Calculated properties

The (100) face of sulvanite-type Cu3VTe4 (P-43m) was studied in r2SCAN+rVV10, where its surface electron affinity χ from a semilocal functional equals 3.67 eV and its surface ionisation potential from a semi-local functional equals 4.40 eV.

The (100) face of rock-salt CaPo was studied in r2SCAN+rVV10, where its surface electron affinity χ from a semilocal functional equals 2.96 eV and its surface ionisation potential from a semi-local functional equals 4.55 eV.

The (101) face of Cu2InBSe4 (I-4) was studied in r2SCAN+rVV10, where its surface electron affinity χ from a semilocal functional equals 4.25 eV and its surface ionisation potential from a semi-local functional equals 5.24 eV.